Computed values

At the r²SCAN+U level, NiFe3O6 (P2_1) shows a cell volume (20 atoms) of 199.2 Å³.

At the GGA-PBE level, Tb2PrCo2Ge3 (Cmcm) shows a unit-cell volume of 638.4 Å³ and a number of atoms in the cell of 32.